DFT results

TaMnCo intermetallic [Imma, no. 74] by r2SCAN → saturation magnetisation μ_0M_s 0.93 T, spin polarization P at the Fermi energy -1 %
lithium silver neptunium sulfide Li₂AgNp₃S₈ [R3m, no. 160] by r2SCAN → saturation magnetisation μ_0M_s 0.28 T
potassium cerium actinium sulfide K₃CeAc₂S₆ [C2/m, no. 12] by r2SCAN+rVV10 → saturation magnetisation μ_0M_s 0.033 T
thallium neptunium tin bromide TlNpSnBr₆ [P3̄1c, no. 163] by r2SCAN+U → saturation magnetisation μ_0M_s 0.13 T
Y4Co [Fdd2] by r2SCAN → saturation magnetisation μ_0M_s 0.066 T, spin polarization P at the Fermi energy 44 %
Ta₂Se₃S [P6̄m2, no. 187] by r2SCAN+rVV10 → saturation magnetisation μ_0M_s 0.14 T, spin polarization P at the Fermi energy -35 %
barium copper rhodium fluoride Ba₂Cu₃RhF₁₂ [R3̄m, no. 166] by r2SCAN → saturation magnetisation μ_0M_s 0.089 T, spin polarization P at the Fermi energy -100 %
EuICl [Pnma, no. 62] by r2SCAN+rVV10 → saturation magnetisation μ_0M_s 0.92 T
HfMnPt₆ intermetallic [P4/mmm, no. 123] by r2SCAN → saturation magnetisation μ_0M_s 0.46 T, spin polarization P at the Fermi energy 4 %
Ni9Ge2Si [P4/mmm] by r2SCAN → saturation magnetisation μ_0M_s 0.028 T, spin polarization P at the Fermi energy -36 %
LaScRuO6 [P312] by r2SCAN → saturation magnetisation μ_0M_s 0.19 T, spin polarization P at the Fermi energy 100 %
europium tantalum nitride Eu₃Ta₂N₆ [I4/mmm, no. 139] by r2SCAN → saturation magnetisation μ_0M_s 1.39 T, spin polarization P at the Fermi energy 100 %
Ba₂Ni₅Ga₄ intermetallic [Fmmm, no. 69] by r2SCAN → saturation magnetisation μ_0M_s 0.033 T, spin polarization P at the Fermi energy -10 %
cobalt gallium germanide Co₃Ga₂Ge [Cmmm, no. 65] by r2SCAN → saturation magnetisation μ_0M_s 0.32 T, spin polarization P at the Fermi energy 24 %
La4Rh3Bi8 [P-4m2] by r2SCAN+rVV10 → saturation magnetisation μ_0M_s 0.024 T, spin polarization P at the Fermi energy -1 %
TaFe2 [P63/mmc] by r2SCAN → saturation magnetisation μ_0M_s 1.24 T, spin polarization P at the Fermi energy 36 %